Calculated properties

Task: estimate the DFT (PBEsol) result for monoclinic TaNbO5 in Cm (remark: doubtful: it relaxed to a cell whose proportions differ from the given one's by over 8%).
Answer: volume of the conventional unit cell (Z = 2) 233.2 Å³ and volume per atom 16.66 Å³

Q: What does r2SCAN meta-GGA give for rhombohedral ordered CdCr2Se0.5S3.5 in R3m?
A: The conventional cell volume (hexagonal axes, 42 atoms) is 830.8 Å³.

Q: What does DFT (PBEsol) give for CSi3O8 in Fmm2?
A: The cell volume V (48 atoms) is 747.1 Å³ and the volume per atom is 15.57 Å³.

Task: estimate the r2SCAN meta-GGA result for monoclinic ordered Hf0.5Ti0.5NbSi4 in Cm.
Answer: cell volume V 361.6 Å³ and number of atoms in the cell 24

Q: What does DFT (PBEsol) give for rhombohedral Al7P2AsSb4 in R3m?
A: The unit cell volume (hexagonal axes) is 1079 Å³ and the number of formula units Z is 3.

Task: estimate the r2SCAN meta-GGA result for orthorhombic Ti2MoSi6 in C222.
Answer: cell volume (18 atoms) 246.7 Å³ and volume per atom 13.70 Å³

Q: What does DFT (PBEsol) give for chalcopyrite AgFeSe2?
A: The volume of the conventional unit cell is 361.8 Å³ and the number of formula units Z is 4.

Q: What does PET-OMat-S (machine-learned potential) give for tetragonal Ti3Au2In in P4/mmm?
A: The conventional cell volume is 106.8 Å³, the number of formula units Z is 1 and the volume per atom is 17.80 Å³.

Q: What does DFT-LDA give for HgZn5S4Te2 in R3?
A: The volume of the conventional unit cell (hexagonal axes) is 793.5 Å³ and the number of formula units Z is 3.

Task: estimate the r2SCAN meta-GGA result for rhombohedral LiNaPb2Br6 in R3.
Answer: unit cell volume (hexagonal axes) 943.7 Å³ and number of formula units Z 3

Task: estimate the r²SCANh result for cubic In26SbN27 in F-43m.
Answer: cell volume 3357 Å³ and number of atoms in the cell 216

Q: What does DFT-LDA give for L10 CoNi?
A: The volume of the unit cell (2 atoms) is 20.05 Å³.